Simulation summary

Q: What does r2SCAN+rVV10 give for amorphous silicon aluminum calcium oxide (Si0.66Al0.22Ca0.12O1.77) (remark: a learned potential made the glass; the cells have voids)?
A: The average BEC of Al is 2.69 e, the average BEC of Ca is 2.35 e, the average BEC of O is -1.66 e and the average BEC of Si is 3.13 e.

Q: What does r2SCAN+rVV10 give for amorphous tantalum zirconium hafnium oxide (Ta0.39Zr0.38Hf0.23O2.195) (remark: a learned potential made the glass)?
A: The average BEC of Hf is 5.22 e, the average BEC of O is -2.53 e, the average BEC of Ta is 6.04 e and the average BEC of Zr is 5.27 e.

Task: estimate the r2SCAN+rVV10 result for amorphous aluminum titanium tellurium oxide (Al0.35Ti0.07Te0.58O1.825) (remark: a learned potential made the glass).
Answer: average BEC of Al 3.10 e, average BEC of O -2.03 e, average BEC of Te 3.95 e and average BEC of Ti 4.50 e

Q: What does r2SCAN+rVV10 give for amorphous lead tungsten tellurium oxide (Pb0.46W0.4Te0.14O1.94) (remark: a learned potential made the glass; the cells have voids)?
A: The average BEC of O is -2.08 e, the average BEC of Pb is 3.33 e, the average BEC of Te is 3.75 e and the average BEC of W is 4.94 e.